## SrZn<sub>2</sub>(AsO<sub>4</sub>)<sub>2</sub> (P2<sub>1</sub>/c, no. 14), oxygen-site nitrogen, Wyckoff 4e, x = 0.28, y = 0.63, z = 0.0
r2SCAN with HSE06 band edges results
ZPL for capture of a valence-band hole (initial charge state -1): 2.92 eV
relaxation energy for hole capture in charge state -1: 1.15 eV
average phonon energy ⟨ħω⟩ for hole trapping at a defect of charge -1: 55 meV
classical activation energy for non-radiative capture of a hole by the defect with charge -1: 0.68 eV
luminescence peak if a centre of charge -1 captures a hole radiatively: 1.77 eV
emission linewidth at 300 K for hole capture by the -1 charge state: 0.67 eV

## Cu2ScGaO4 (P-3m1), O vacancy, site 2d at 1/3 2/3 0.42
r2SCAN with HSE06 band edges results
remark: further charges may be stable
0–0 transition energy for electron capture starting from charge state +1: 1.76 eV
lattice reorganization energy λ (e⁻ capture, initial q = +1): 0.56 eV
mean phonon energy E<sub>ph</sub> for capture of an electron by the +1 charge state: 35 meV
Huang–Rhys factor (lower bound) for electron capture in the +1 charge state: 16.0
classical NMP barrier (e⁻ capture, initial charge state +1): 0.64 eV
peak photon energy emitted if electron capture by the +1 charge state is radiative: 1.20 eV

## Zn<sub>4</sub>O(AsO<sub>4</sub>)<sub>2</sub> (P2<sub>1</sub>/c, no. 14), oxygen interstitial
r2SCAN with HSE06 band edges results
0–0 transition energy for electron capture starting from charge state -1: 1.43 eV
lattice reorganization energy λ (e⁻ capture, initial q = -1): 1.12 eV
mean phonon energy E<sub>ph</sub> for capture of an electron by the -1 charge state: 59 meV
Huang–Rhys factor (lower bound) for electron capture in the -1 charge state: 19.1
classical NMP barrier (e⁻ capture, initial charge state -1): 0.02 eV

## Ba<sub>2</sub>(BO<sub>3</sub>)Br (P-3m1, no. 164), barium-site praseodymium, Wyckoff position 2d (1/3, 2/3, 0.07)
r2SCAN with HSE06 band edges results
remark: further charges may be stable
ZPL for capture of a valence-band hole (initial charge state 0): 4.28 eV
relaxation energy for hole capture in charge state 0: 1.32 eV
average phonon energy ⟨ħω⟩ for hole trapping at a defect of charge 0: 41 meV
lower bound on the Huang–Rhys factor S for hole capture in charge state 0: 31.8
classical activation energy for non-radiative capture of a hole by the defect with charge 0: 1.67 eV
luminescence peak if a centre of charge 0 captures a hole radiatively: 2.97 eV

## Ge7Si25 (P1), Si vacancy, site 1a at 0.87 0.88 0.13
r2SCAN with HSE06 band edges results
remark: further charges may be stable
ZPL for capture of a valence-band hole (initial charge state -2): 0.88 eV
relaxation energy for hole capture in charge state -2: 0.19 eV
average phonon energy ⟨ħω⟩ for hole trapping at a defect of charge -2: 19 meV
lower bound on the Huang–Rhys factor S for hole capture in charge state -2: 9.6
classical activation energy for non-radiative capture of a hole by the defect with charge -2: 0.66 eV
luminescence peak if a centre of charge -2 captures a hole radiatively: 0.70 eV

## Fr<sub>3</sub>Lu(PO<sub>4</sub>)<sub>2</sub> (P-3m1, no. 164), lutetium-site zirconium
r2SCAN with HSE06 band edges results
ZPL for capture of a valence-band hole (initial charge state 0): 4.88 eV
average phonon energy ⟨ħω⟩ for hole trapping at a defect of charge 0: 82 meV
luminescence peak if a centre of charge 0 captures a hole radiatively: 3.51 eV
emission linewidth at 300 K for hole capture by the 0 charge state: 0.82 eV

## cristobalite-type boron arsenate, oxygen interstitial
r2SCAN with HSE06 band edges results
ZPL for capture of a valence-band hole (initial charge state -1): 3.87 eV
relaxation energy for hole capture in charge state -1: 2.08 eV
luminescence peak if a centre of charge -1 captures a hole radiatively: 1.79 eV
emission linewidth at 300 K for hole capture by the -1 charge state: 0.88 eV

## AgGaS<sub>2</sub> (silver gallium sulfide) (Pna2<sub>1</sub>, no. 33), sulfur vacancy, Wyck. 4a, frac. coords. 0.1 0.14 0.61
r2SCAN with HSE06 band edges results
ZPL for capture of a valence-band hole (initial charge state -1): 1.78 eV
relaxation energy for hole capture in charge state -1: 0.20 eV
luminescence peak if a centre of charge -1 captures a hole radiatively: 1.58 eV
emission linewidth at 300 K for hole capture by the -1 charge state: 0.26 eV

## alpha-TeO2 (P41212), N on O's site
r2SCAN with HSE06 band edges results
0–0 transition energy for electron capture starting from charge state 0: 2.92 eV
lattice reorganization energy λ (e⁻ capture, initial q = 0): 0.91 eV
mean phonon energy E<sub>ph</sub> for capture of an electron by the 0 charge state: 49 meV
Huang–Rhys factor (lower bound) for electron capture in the 0 charge state: 18.8
classical NMP barrier (e⁻ capture, initial charge state 0): 1.10 eV
peak photon energy emitted if electron capture by the 0 charge state is radiative: 2.01 eV

## Ca<sub>3</sub>Al<sub>2</sub>As<sub>4</sub> (C2/c, no. 15), aluminum-on-calcium antisite defect, Wyckoff 4e, x = 0, y = 0.1, z = 0.25
r2SCAN with HSE06 band edges results
ZPL for capture of a valence-band hole (initial charge state 0): 0.89 eV
relaxation energy for hole capture in charge state 0: 0.30 eV
average phonon energy ⟨ħω⟩ for hole trapping at a defect of charge 0: 24 meV
lower bound on the Huang–Rhys factor S for hole capture in charge state 0: 12.9
classical activation energy for non-radiative capture of a hole by the defect with charge 0: 0.29 eV
luminescence peak if a centre of charge 0 captures a hole radiatively: 0.59 eV

## CuInTe<sub>2</sub> (copper indium telluride) (I-42d, no. 122), indium interstitial
r2SCAN+rVV10 with HSE06 band edges results
ZPL for capture of a valence-band hole (initial charge state +1): 0.52 eV
relaxation energy for hole capture in charge state +1: 0.53 eV

## monoclinic ZrO2 (P21/c), N on O's site, site 4e at 0.43 0.17 0.66
r2SCAN with HSE06 band edges results
remark: further charges may be stable
0–0 transition energy for electron capture starting from charge state 0: 3.16 eV
mean phonon energy E<sub>ph</sub> for capture of an electron by the 0 charge state: 55 meV
peak photon energy emitted if electron capture by the 0 charge state is radiative: 2.18 eV

## Pb5ZrTi4O15 (Cmm2), Bi on Pb's site, site 4e at 0 0.2 -0.01
r2SCAN with HSE06 band edges results
remark: further charges may be stable
ZPL for capture of a valence-band hole (initial charge state 0): 3.00 eV
relaxation energy for hole capture in charge state 0: 0.63 eV
average phonon energy ⟨ħω⟩ for hole trapping at a defect of charge 0: 77 meV
lower bound on the Huang–Rhys factor S for hole capture in charge state 0: 8.2
classical activation energy for non-radiative capture of a hole by the defect with charge 0: 2.20 eV
luminescence peak if a centre of charge 0 captures a hole radiatively: 2.36 eV

## SrSi<sub>7</sub>P<sub>10</sub> (P1, no. 1), phosphorus vacancy, Wyck. 1a, frac. coords. 0.55 0.16 0.91
r2SCAN with HSE06 band edges results
ZPL for capture of a valence-band hole (initial charge state 0): 0.84 eV
relaxation energy for hole capture in charge state 0: 0.26 eV
average phonon energy ⟨ħω⟩ for hole trapping at a defect of charge 0: 34 meV
lower bound on the Huang–Rhys factor S for hole capture in charge state 0: 7.6
classical activation energy for non-radiative capture of a hole by the defect with charge 0: 0.33 eV
luminescence peak if a centre of charge 0 captures a hole radiatively: 0.58 eV

## PbTeO3 (P41), O vacancy, site 4a at 0.12 0.48 0.6
r2SCAN with HSE06 band edges results
0–0 transition energy for electron capture starting from charge state +1: 1.99 eV
lattice reorganization energy λ (e⁻ capture, initial q = +1): 0.73 eV
mean phonon energy E<sub>ph</sub> for capture of an electron by the +1 charge state: 52 meV
classical NMP barrier (e⁻ capture, initial charge state +1): 0.55 eV
peak photon energy emitted if electron capture by the +1 charge state is radiative: 1.27 eV
emission bandwidth at 300 K for electron capture by a center of charge +1: 0.52 eV

## tetragonal barium titanate, interstitial chromium atom
DD-RSH-CAM results
remark: By its imaginary polar vibration the perfect crystal would distort at 0 K, and these numbers are for the undistorted form
0–0 transition energy for electron capture starting from charge state +3: 2.43 eV
lattice reorganization energy λ (e⁻ capture, initial q = +3): 1.11 eV
mean phonon energy E<sub>ph</sub> for capture of an electron by the +3 charge state: 83 meV
Huang–Rhys factor (lower bound) for electron capture in the +3 charge state: 13.4
classical NMP barrier (e⁻ capture, initial charge state +3): 0.40 eV
peak photon energy emitted if electron capture by the +3 charge state is radiative: 1.33 eV